First-principles data

| compound | symmetry | case | method | remark | mean outward NN displacement Δr around the defect [angstrom] | largest displacement magnitude among host-lattice atoms [angstrom] |
|---|---|---|---|---|---|---|
| Hf2Fe7 | C2/m | neutral Fe vacancy (site 1 of 3), 36-atom cell | DFT (PBEsol) | - | -0.055 | 0.087 |
| Cu2PdSn | Pmn21 | neutral Pd-on-Sn antisite, 32-atom cell | r2SCAN meta-GGA | - | -0.041 | 0.141 |
| Sc2IrInO8 | Cmmm | neutral O vacancy (next to 1 In, 1 Ir and 1 Sc), 24-atom cell | r2SCAN meta-GGA | - | 0.212 | 0.295 |
| Co3Ga2Al | P4/mmm | neutral Co vacancy defect (next to 4 Al and 4 Ga), 24-atom supercell | DFT (PBEsol) | - | -0.062 | 0.075 |
| CdZn5S5Se | R3 | neutral Zn-on-Cd antisite defect, 48-atom supercell | HSE06 hybrid DFT | - | -0.149 | 0.153 |
| CrFeCo2 | I-4m2 | neutral Cr-on-Fe antisite, 32-atom cell | DFT (PBEsol) | doubtful | 0.006 | 0.039 |
| Cd4Zn2S3Te3 | P1 | neutral Cd vacancy defect (site 2 of 4), 24-atom supercell | r2SCAN meta-GGA | - | -0.171 | 0.356 |
| Pd3NiSe6 | R3 | neutral Pd vacancy defect (site 1 of 3), 30-atom supercell | r2SCAN meta-GGA | - | -0.093 | 0.242 |
| CaLaCo4 | F-43m | neutral Co-on-Ca antisite defect, 24-atom supercell | r2SCAN meta-GGA | - | -0.070 | 0.175 |
| NbWSiC3 | P3m1 | neutral W vacancy defect, 24-atom supercell | r2SCAN meta-GGA | - | 0.026 | 0.175 |
| In3Ga4AlSb8 | Cm | neutral Ga vacancy defect (site 1 of 4), 48-atom supercell | r2SCAN meta-GGA | - | -0.208 | 0.352 |
| La2IrAu3Ga4 | P-4m2 | neutral Ga vacancy defect (site 1 of 3), 30-atom supercell | r2SCAN meta-GGA | - | -0.035 | 0.184 |
| Mg6VZnO8 | P4/mmm | neutral Mg vacancy defect (site 3 of 3), 32-atom supercell | HSE06 hybrid DFT | - | 0.111 | 0.187 |
| La2Pt3NiIn2 | P3m1 | neutral In vacancy (next to 6 Pt), 32-atom cell | r2SCAN meta-GGA | - | -0.069 | 0.596 |
| Rb2H2SeO2Cl4 | Cmc21 | neutral H vacancy (site 1 of 2), 44-atom cell | DFT (PBEsol) | - | 0.946 | 0.983 |
| HfZr2V2N5 | R-3m | neutral N vacancy defect (next to 3 Hf and 3 V), 40-atom supercell | r2SCAN meta-GGA | doubtful | 0.020 | 0.038 |
| YSc2In3N6 | Cm | neutral Sc vacancy defect (site 1 of 2), 24-atom supercell | r2SCAN meta-GGA | - | 0.168 | 0.215 |
| BaGeAs2O8 | C2/m | neutral O vacancy (site 2 of 3), 36-atom cell | HSE06 hybrid DFT | - | -0.179 | 0.269 |
| BaIr2B2 | I4/mmm | neutral Ba vacancy, 25-atom cell | DFT (PBEsol) | - | -0.010 | 0.230 |
| CuFeSe2 | P-42m | neutral Cu vacancy (6-fold site), 32-atom cell | DFT (PBEsol) | - | -0.022 | 0.062 |
| Y2RhGa6 | P-3 | neutral Y vacancy defect, 27-atom supercell | r2SCAN meta-GGA | - | -0.048 | 0.281 |
| HfZr2Ti3N6 | P2/m | neutral Ti vacancy (site 1 of 2), 24-atom cell | r2SCAN meta-GGA | - | 0.145 | 0.147 |